First-principles data

We ran r2SCAN on IrRh3Cu in Cm and found that its volume of the unit cell is 134.4 Å³ and its number of atoms in the cell is 10. We ran PBEsol on La2AlGaO6 in R-3, rhombohedral and found that its volume of the unit cell (hexagonal axes) is 337.3 Å³ and its number of atoms in the cell is 30.